{"formula": "Na3SH", "sg": "No. 221", "xc": "SCAN+rVV10", "volume of the conventional unit cell (5 atoms) [Å³]": 83.15}
{"formula": "NiCaO2", "sg": "No. 123", "xc": "rMS-RPBEl", "unit cell volume (4 atoms) [Å³]": 47.22, "volume per atom [Å³]": 11.80}
{"formula": "CuYBaS3", "sg": "No. 63", "xc": "r2SCAN", "volume of the conventional unit cell (Z = 4) [Å³]": 555.6}
{"formula": "AuAgCs2Cl6", "sg": "No. 4", "xc": "r²SCAN+rVV10", "unit cell volume [Å³]": 604.6, "number of formula units Z": 2}